First-principles data

rhombohedral Sc3InSe6 (space group No. 146) by PET-OMat-S (machine-learned potential) → formation energy -1.3 eV per atom
orthorhombic KSr4(BO3)3 (space group No. 40) by r²SCAN → formation energy -3.0 eV per atom
C15H14O4S (space group P-1) by r2SCAN+rVV10 → formation energy -0.2 eV per atom
Nowotny phase Nb5Si3N by r²SCAN → formation energy -0.9 eV per atom
trigonal Gd3In5O12 (space group No. 164) by r²SCAN → formation energy -2.4 eV per atom
Sr2Ga2Sn3 (space group C2/m) by r²SCAN → formation energy -0.5 eV per atom
orthorhombic TmTa5B12 (space group No. 47) by r²SCAN → formation energy -0.7 eV per atom
Zr7Al6C11 (space group R-3m) by r²SCAN → formation energy -0.7 eV per atom
Cs3Nb2AsSe11 (space group Cc) by LDA → formation energy -0.8 eV per atom
monoclinic Hf3SnS8 (space group No. 3) by SOGGA11 → formation energy -1.1 eV per atom
rhombohedral Lu2NAs (space group No. 166) by vdW-DF-cx (remark: doubtful: it includes the strain energy of another functional's geometry) → formation energy -1.7 eV per atom
monoclinic Sr7CaAs4 (space group No. 12) by SCAN+rVV10 → formation energy -1.0 eV per atom
Lu2Ge2O7 (space group C2/m) by MACE-MPA-0 (machine-learned potential) → formation energy -2.8 eV per atom
monoclinic Sr2NiRuGa6 (space group No. 12) by r²SCAN → formation energy -0.4 eV per atom
hexagonal Mg3PN3 (space group No. 194) by PET-OMAD-S+D3(BJ) (machine-learned potential) → formation energy -0.5 eV per atom
trigonal Rb2Ga2As2O7 (space group No. 164) by r²SCAN → formation energy -1.8 eV per atom